HgSnSe (R3m) / r2SCAN+rVV10 (remark: has imaginary modes; without LO-TO splitting) / highest-frequency Γ mode without LO–TO splitting 233 1/cm